| Crystal | Space group | System | Functional | Remark | Result |
|---|---|---|---|---|---|
| mercuric amidochloride | Pmma | - | r2SCAN+rVV10 | - | minimum nitrogen–hydrogen bond distance d_min 1.03 angstrom; minimum mercury–nitrogen bond distance d_min 2.08 angstrom; minimum hydrogen–chlorine bond distance d_min 2.29 angstrom |
| IrDy6O12 | R-3 | - | r2SCAN | - | effective mass of conduction electrons within the a–b plane 20 m₀; effective mass of electrons along the crystallographic c axis 30 m₀ |
| Y2SnSe | I41/amd | - | r2SCAN | another defect is cheaper | lowest antisite pair formation energy 7.83 eV |
| Al2CaSe4(011) surface | Cccm | - | the study of adsorption in HSE06+D4 (starting from r2SCAN's structures) | - | energy change on oxygen adsorption using the HSE06 hybrid functional with Grimme's D4 dispersion 1.38 eV; energy change on sulfur adsorption using the HSE06 hybrid functional with Grimme's D4 dispersion 0.26 eV; HSE06+D4 adsorption energy difference (O minus S) 1.12 eV |
| NiCo2Ge2 | P-6m2 | (11-20) surface, 7.7 Å film | PBEsol | not the ground state | electron work function 4.91 eV |
| La3Rh9Sn3Si2 | P-62m | - | r2SCAN | - | N_5d(E_F) of La in states/(eV·La atom) 0.18; N_4f(E_F) of La in states/(eV·La atom) 0.016; N_4d(E_F) of Rh in states/(eV·Rh atom) 0.19; N_5s(E_F) of Sn in states/(eV·Sn atom) 0.033; N_5p(E_F) of Sn in states/(eV·Sn atom) 0.13; N_3p(E_F) of Si in states/(eV·Si atom) 0.12 |
| Cu2NiPt | P4/mmm | - | RPA@PBEsol | doubtful: it includes the strain energy of another functional's geometry | heat of formation -0.10 eV atom⁻¹ |
| Cs4CaMg3F12 | R-3m | electrons | r2SCAN+SOC | - | maximum power factor per unit relaxation time (PF/τ) at 300 K 2.8 ×10¹⁰ W/(m K² s); maximum power factor per unit relaxation time (PF/τ) at 600 K 7.8 ×10¹⁰ W/(m K² s); maximum power factor per unit relaxation time (PF/τ) at 900 K 14 ×10¹⁰ W/(m K² s) |